DFT results

1. H interstitial at the Pd(001)/GaN(0001) interface, 1.42×10¹⁴/cm²: r2SCAN (remark: the reference site may not be converged; a lone dopant may differ; an idealized interface; this method failed its lab check on Si and Ge) segregation energy (from the interior of GaN) -2.50 eV, segregation energy (from the interior of Pd) -0.13 eV, partition energy (inside Pd less inside GaN) -2.37 eV
2. Te-doped TiSi(001)/Si(111) interface (Te on Si site), 0.49×10¹⁴/cm²: r2SCAN (remark: the contact is strongly strained; an idealized interface; this method failed its lab check) segregation energy (from the interior of Si) -1.63 eV, segregation energy (from the interior of TiSi) -1.08 eV
3. Sn substituting for Ga at the Al(001)/GaAs(001) interface, As-terminated, 1.56×10¹⁴/cm²: HSE06 (remark: the reference site may not be converged; an idealized interface; the same calculation in r2SCAN failed its lab check on Si and Ge) segregation energy (from the interior of GaAs) -0.84 eV
4. interfacial tellurium impurity on silicon lattice sites, NiSi₂(110) on Si(110), 1.59×10¹⁴/cm²: HSE06 (remark: an idealized interface; the same calculation in r2SCAN failed its lab check) segregation energy (from the interior of Si) -1.36 eV, segregation energy (from the interior of NiSi2) -1.55 eV, partition energy (inside NiSi2 less inside Si) 0.19 eV, shift of the electron barrier (doped less clean) -0.18 eV
5. C54-TiSi₂(111)//Si(001) interface, P on Si site, 1.12×10¹⁴/cm²: r2SCAN (remark: the reference site may not be converged; an idealized interface; this method failed its lab check) segregation energy (from the interior of Si) -1.09 eV, segregation energy (from the interior of C54-TiSi2) -0.30 eV, partition energy (inside C54-TiSi2 less inside Si) -0.79 eV
6. Se in place of As at the interface of Al(001) on GaAs(001), ending in As, 1.56×10¹⁴ per cm²: HSE06 (remark: the reference site may not be converged; an idealized interface; the same calculation in r2SCAN failed its lab check on Si and Ge) segregation energy (from the interior of GaAs) -1.01 eV